First-principles data

## amorphous Sn61Ga32Zn7 oxide
r²SCAN+rVV10 results
remark: a learned potential made the glass
harmonic heat capacity at 500 K: 0.482 J g⁻¹ K⁻¹
harmonic heat capacity at 600 K: 0.498 J g⁻¹ K⁻¹

## MgNi2Ga2 in #127
r²SCAN results
interband contribution to ε_2 at 0.5 eV: 42
interband contribution to ε_2 at 0.75 eV: 59
interband contribution to ε_2 at 1 eV: 35
interband contribution to ε_2 at 1.25 eV: 23
interband contribution to ε_2 at 1.5 eV: 20
interband contribution to ε_2 at 2 eV: 18

## RhAu2Bi4 in #12, neutral Au vacancy (V_{Au}) (next to 6 Bi and 2 Rh), 28 atoms per supercell, pure elements as reference
PBEsol results
E_form: 0.49 eV

## La2O2(SO4) in C2/c, C on O's site, site 8f at 0.09 0.37 0.79, in the growth that favours it most
r²SCAN with HSE06 band edges results
remark: further charges may be stable
formation energy (E_F = E_g/2): 5.11 eV

## SrPtSn3 in #107
r²SCAN, from the Fermi surface results
mean intraband plasma frequency: 4.20 eV

## La5Y3Se8 in #166
r²SCAN+rVV10 results
reflectance at 450 nm: 16 %
reflectance at 550 nm: 34 %
reflectance at 633 nm: 50 %
reflectance at 650 nm: 55 %

## K3Ba2US6 in C2/m
HSE06 results
calculated minimum direct band gap: 2.80 eV

## ordered Ba0.75Sr0.25O in #65, substitutional N on the O site (N_{O}), 4h site at (0.26, 0, 0.5), under the most favorable growth conditions for the defect
r²SCAN with HSE06 band edges results
charge-state 0 formation energy (E_F at the VB maximum): 1.14 eV
charge-state -1 formation energy (E_F at the VB maximum): 3.21 eV

## ordered Cs0.5Li0.5Br in #129
r²SCAN and r²SCAN+rVV10 results
highest polar LO phonon frequency: 374 cm^-1

## Mg3B2I12 in #147
diffusion Monte Carlo on cohesion (with LDA's fixed nodes) results
atomisation energy per atom calculated with diffusion QMC: 2.69 eV per atom

## VMoTe4 in P-6m2
r²SCAN+rVV10 results
unsigned quadrupole coupling constant (QCC) of Mo: 4.05 MHz
Mo NQR frequency ν_NQR (highest line): 1.21 MHz

## La2NiRh in P21/m
r²SCAN results
average interband ε₂ between 800 and 2500 nm: 26